Computed values

* half-Heusler TaCoSb: DFT (r2SCAN) spin polarisation of the current, negative for the minority spin 0.00 %, lowest plasma frequency of any direction 4.18 eV, highest plasma frequency of any direction 4.18 eV, resistivity times mean free path 10.1 10⁻¹⁶ Ω m², resistivity times mean free path, along the best axis 10.1 10⁻¹⁶ Ω m², resistivity times mean free path, along the worst axis 10.1 10⁻¹⁶ Ω m²